DFT results

Crystal; Space group; System; Functional; Result
magnesium scandium oxide (MgSc3O); Pm-3m, #221; +3% shear strain between [110] and [001]; r²SCAN; lowest optical phonon frequency at Γ (imaginary shown as negative) 204.8 cm^-1
Ba2Mn2Sb2O; P63/mmc; -; r²SCAN+rVV10; "phonon free energy at 50 K 28 meV atom⁻¹; phonon free energy at 100 K 23 meV atom⁻¹; phonon free energy at 200 K 0.0 meV atom⁻¹; phonon free energy at 298 K -34 meV atom⁻¹; phonon free energy at 600 K -182 meV atom⁻¹; phonon free energy at 1000 K -436 meV atom⁻¹"
KSbBr6; P4_2/m, #84; -; r²SCAN+rVV10; "hull distance 10 meV atom⁻¹; cohesive energy (E_coh) 2.44 eV atom⁻¹; calculated density 3.84 g/cm^3; formation enthalpy with spin-orbit coupling -0.862 eV atom⁻¹"
Cs4KCuO2S; P4/mmm; -; r²SCAN+rVV10; ΔE(VB1–VB2) 0.00 eV
cesium potassium cadmium fluoride (CsK2CdF5); Immm, #71; -; r²SCAN+SOC; me* 0.54 m0
zircon-type ZrSiO4; -; Al incorporated on the Si sublattice paired with an O vacancy defect (AlSi–VO); HSE; "binding energy for Fermi energy at the valence band edge (energy released on pairing) 0.85 eV; binding energy for Fermi energy at mid-gap (energy released on pairing) 1.06 eV; binding energy for Fermi level at the host's own trapped electron's level (energy released on pairing) -0.97 eV; binding energy for neutral pair from neutral constituents (energy released on pairing) 3.26 eV"
In5Ga2; P4/mbm; -; r²SCAN; "reflectance at a wavelength of 450 nm 92 %; reflectance at a wavelength of 550 nm 92 %; reflectance at a wavelength of 633 nm 92 %; reflectance at a wavelength of 650 nm 92 %"
barium titanium oxide (Ba4Ti3O10); Fmm2, #42; -; r²SCAN; static εr 36.7